Calculated properties

With r2SCAN, we obtain for SrGaGe (strontium gallium germanide) in P6_3/mmc a magnetization M of 0.00 μB per atom. With r2SCAN, we obtain for Hf2InB3 in P-3m1 a D_calc of 10.72 g cm⁻³, a formation energy with respect to competing phases of 53 meV/atom, an E_coh per atom of 6.46 eV atom⁻¹ and a D(EF) of 0.32 per eV per atom. With r2SCAN+rVV10, we obtain for C12H16AgBF4N4O2 in P-4 a quadrupole asymmetry parameter for fluorine of 0.00. Calculations on CaFeO2 (calcium iron oxide) in R-3m with r2SCAN+U (remark: the magnetic order is undecided) yield a maximum local magnetic moment of 3.54 μB, a spontaneous magnetization of 0.00 T and an energy advantage of parallel spin alignment over the best alternative arrangement of 0.0 meV per magnetic atom. With r2SCAN, we obtain for ordered Cs1.5Rb0.5MoO4 in P-3m1 an electron effective mass m* of 3.30 mₑ. With r2SCAN+rVV10, we obtain for La8As3Te4Se in R-3m a reflectance at 450 nm of 26 %, a reflectance at 550 nm of 24 %, a reflectance at 633 nm of 16 % and a reflectance at 650 nm of 14 %. With r2SCAN + SOC, we obtain for holes in InNbO4 (indium niobium oxide) in C2/m a Seebeck coefficient α for a doping density of 1e+18/cm³ at 900 K of 825 μV/K, a Seebeck coefficient α for a doping density of 1e+19/cm³ at 900 K of 627 μV/K, a Seebeck coefficient α for a doping density of 1e+20/cm³ at 900 K of 429 μV/K and a Seebeck coefficient α for a doping density of 1e+21/cm³ at 900 K of 236 μV/K. With HSE06, we obtain for Na2MnNp2S6 (sodium manganese neptunium sulfide) in C2/m a computed E_gap of 2.06 eV. With r2SCAN, we obtain for Ba3CaGeN4 in Pnna an enthalpy of formation of -0.75 eV atom⁻¹. Calculations on the (100) surface plane of Ta-Pt-Al compound TaPtAl in F-43m (outermost layer Pt, subsurface TaAl, from the bulk band edges) with r2SCAN yield a valence band maximum below the vacuum level of 5.37 eV. With r2SCAN with HSE06 band edges, we obtain for Cu vacancy in Cu2MgSiSe4 in Pmn21 (in the growth that favours it most) a formation energy E_f of the defect with charge 0 for a Fermi level at the top of the valence band of 0.92 eV and a formation energy E_f of the defect with charge -1 for a Fermi level at the top of the valence band of 1.03 eV. Calculations on the Mg-Al compound Mg5Al2 in Ibam with r2SCAN yield a density of electronic states at εF of 0.37 per eV per atom. With HSE06, we obtain for Rb4PbBr6 (rubidium lead bromide) in R-3c a high-frequency dielectric constant ε∞ of 2.96, a refraction index of 1.72, a linear birefringence of 0.004, a normal-incidence reflectance below the band gap of 0.070 and a high-frequency polarizability α∞ of 38.8 Å³ per formula unit. Calculations on the La-Pt-Ag compound La5PtAg4 in P4/mmm with r2SCAN yield a plasma frequency of 4.29 eV, a Fermi velocity vF (rms) of 4.80 ×10⁵ m/s, a ρ·λ of 13.7 ×10⁻¹⁶ Ω m², a plasma frequency along the direction where it is lowest of 3.71 eV, a maximum plasma frequency of 4.55 eV and a resistivity × MFP along the best axis of 12.0 ×10⁻¹⁶ Ω m². With r2SCAN, we obtain for YAgZnAl in F-43m a reflectance at 450 nm of 55 %, a reflectance at 550 nm of 61 %, a reflectance at 633 nm of 64 % and a reflectance at 650 nm of 63 %. With r2SCAN, we obtain for Li4CuAl3O8 (lithium copper aluminum oxide) in R-3m an average Bader volume of Li of 2.8 Å3, an average Bader volume of Cu of 7.3 Å3, an average Bader volume of Al of 3.1 Å3 and an average Bader volume of O of 12.8 Å3. With r2SCAN+rVV10, we obtain for amorphous silver-germanium-tellurium (19 at.% Ag, 43 at.% Ge and 38 at.% Te) (remark: a learned potential made the glass) a material density of 6.20 g cm⁻³. With r2SCAN, we obtain for Ba4SnP (barium tin phosphide) in P4/mmm an enthalpy of formation of -0.87 eV atom⁻¹. With r2SCAN+rVV10 shifted to the HSE06 gap, we obtain for C18H14BrNO in P2_1 a zero-frequency electronic refractive index of 2.01, a high-frequency dielectric constant ε∞ of 4.03, a refractive index at a wavelength of 589 nm of 2.28, a long-wavelength Δn of 0.408, a refractive-index anisotropy at 589 nm of 0.712 and a direct absorption edge (α = 1 μm⁻¹) of 2.49 eV. Calculations on NbFe4Al in F-43m with r2SCAN yield a CIELAB lightness L* of 80, a CIELAB a* of -2, a b* (CIELAB color) of 1 and a chroma in the CIE L*a*b* colour space of 3. With r2SCAN+rVV10 shifted to the HSE06 gap, we obtain for K4Y3UTe8 (potassium yttrium uranium telluride) in R-3m a computed excess of the optical onset over the energy gap of 0.02 eV, a direct absorption edge (α = 10 μm⁻¹) of 3.52 eV, an α at 589 nm (direct transitions only) of 2.3 per μm and a maximum theoretical PV efficiency for a 0.5-micrometer-thick absorber (direct absorption only) of 28.6 %. With r2SCAN with HSE06's shift, we obtain for a-Si24.5Zn13.2O62.3 (remark: a learned potential made the glass) a computed Tauc optical gap of 4.448 eV and a refractive index (633 nm) of 1.581. Calculations on K3(AsF6)Cl2 in C2/m with r2SCAN yield a n(K 3p) per atom summed over filled states of 6.0, a DOS-weighted average of E − E_VBM over occupied K 3p states of -11.45 eV, a n(As 4s) per atom summed over filled states of 0.6, a DOS-weighted average of E − E_VBM over occupied As 4s states of -10.91 eV, a n(As 4p) per atom summed over filled states of 0.9 and a DOS-weighted average of E − E_VBM over occupied As 4p states of -7.17 eV. Calculations on Sc6RhSb2 (scandium rhodium antimonide) in P-62m with r2SCAN yield a modulus of elasticity in shear of 44.4 GPa, a Young's modulus (Y) of 113 GPa, a negative ratio of transverse to axial strain of 0.27, a D_calc of 5.09 g cm⁻³, a bulk modulus of 80.6 GPa and a universal anisotropy of 0.15. With vdW-DF-cx, we obtain for B2 CuZn a longitudinal elastic wave velocity of 4.56 km s⁻¹, a transverse sound velocity of 2.02 km s⁻¹ and a Debye temperature (ΘD) of 255 K. In experiments on CuZn (Pm-3m), the Debye temperature is 299 K. With r2SCAN, we obtain for NpTiS3 in Pnma an electric field gradient (EFG) Vzz at titanium nuclei of -3.82 ×10²¹ V/m², a quadrupole asymmetry parameter for titanium of 0.33, a Ti quadrupolar coupling magnitude of 22.8 MHz and a highest Ti NQR frequency of 4.83 MHz. Calculations on PtNb2Se6 in C2/m (at 2 GPa) with rev-vdW-DF2 yield a N(E) within ~0.2 eV of EF of 0.214 states/eV per atom. Calculations on Ag2HgSnS4 in Pmn21 with r2SCAN+rVV10 yield an enthalpy of formation of -0.29 eV atom⁻¹. Calculations on Wadsley–Roth Nb9VO25 with r2SCAN yield a bandgap pressure coefficient αP of 20.1 meV/GPa, a computed band gap volume deformation potential of -3.20 eV and a bulk modulus of 159 GPa. With DD-RSH-CAM, we obtain for a sulfur-site vacancy in Ag2ZnIn2S5 (silver zinc indium sulfide) in Cm (Wyck. 2a, frac. coords. 0.71 0 0.47) a charge-state transition level (0/2+) referenced to the VBM of 0.46 eV, a charge-state transition level (0/2+) under the CBM of 1.25 eV, an acceptor ionization energy (-/0) of 1.54 eV and a charge-state transition level (-/0) under the CBM of 0.16 eV. With TASK, we obtain for CdZnSiTe2Se2 in C2 a computed E_gap of 2.08 eV. Calculations on C12H15F3N4O2Sn in P-1 with r2SCAN+rVV10 yield a n(O 2p) per atom summed over filled states of 4.7, a DOS-weighted average of E − E_VBM over occupied O 2p states of -3.26 eV, a n(N 2p) per atom summed over filled states of 3.2, a DOS-weighted average of E − E_VBM over occupied N 2p states of -5.09 eV, a n(H 1s) per atom summed over filled states of 0.7 and a DOS-weighted average of E − E_VBM over occupied H 1s states of -4.66 eV.